Simulation summary

[BLYP] Pb7S2Se3Te2 (P-1), O substituting for Se (site 1 of 2), 1 in 6 (remark: doubtful: it includes the strain energy of another functional's geometry): substitution energy = -0.8 eV
[r²SCAN + SOC] CsSbTeO6 (P312): valence spin splitting = 1 meV, conduction spin splitting = 0.00 meV
[r²SCAN] Pt3FeY2Si4 (#115): bulk modulus = 169 GPa
[r²SCAN] Ag6Ca2Sr (#191): plasma frequency = 5.30 eV, rms Fermi velocity = 8.73 ×10⁵ m/s, resistivity times mean free path = 15.9 ×10⁻¹⁶ Ω m², lowest plasma frequency = 4.44 eV, highest plasma frequency = 5.68 eV, resistivity times mean free path along best axis = 14.0 ×10⁻¹⁶ Ω m²
[r²SCAN with HSE06 band edges] VK3O3S (#11), sulfur-site fluorine: emission width at 300 K (hole capture at charge 0) = 0.76 eV
[optB88-vdW] SnPd8Pt2 (#12): calculated band gap = 0.0 eV
[r²SCAN+rVV10] SnZnBa2S5 (#36), at 600 K: lattice thermal conductivity within one 100 nm grain (a) = 1.1 W/(m K), lattice thermal conductivity within one 100 nm grain (b) = 0.49 W/(m K), lattice thermal conductivity within one 100 nm grain (c) = 0.60 W/(m K)
[HSE06 + SOC] HgAg2SiS4 (#31), holes: Seebeck coefficient at 900 K (doping 1e+18 per cm³) = 681 μV/K, Seebeck coefficient at 900 K (doping 1e+19 per cm³) = 483 μV/K, Seebeck coefficient at 900 K (doping 1e+20 per cm³) = 291 μV/K, Seebeck coefficient at 900 K (doping 1e+21 per cm³) = 128 μV/K